DFT results

1. tin(IV) selenide in R-3m: r²SCAN+rVV10 cell volume V (hexagonal axes, 9 atoms) 241.8 Å³, volume per atom 26.87 Å³